Simulation summary

## Ag2InGaTe4 in No. 42
PET-OMat-S (machine-learned potential) results
cell volume V: 1068 Å³
number of formula units Z: 4
volume per atom: 33.37 Å³

## NaHg2 in P6/mmm
PBE results
cell volume V (Z = 1): 77.39 Å³

## SmBiS in No. 129
r2SCAN+rVV10 results
unit cell volume: 169.1 Å³
number of formula units Z: 2

## In3BiTe4 in No. 139
PET-MAD-S 1.6 (machine-learned potential) results
conventional cell volume: 506.6 Å³
number of formula units Z: 2
volume per atom: 31.67 Å³

## ordered SrHf0.5Zr0.5N2 in No. 12
vdW-DF-C09 results
cell volume V (16 atoms): 227.2 Å³

## AgCuS in No. 63
r2SCAN results
unit cell volume: 220.0 Å³
number of formula units Z: 4
volume per atom: 18.33 Å³

## BaAl2TiO6 in No. 155
PBEsol+U results
unit cell volume (hexagonal axes): 319.8 Å³
number of formula units Z: 3

## Sc8Ti7N14 in No. 166
r2SCAN results
unit-cell volume (hexagonal axes): 932.6 Å³
number of atoms in the cell: 87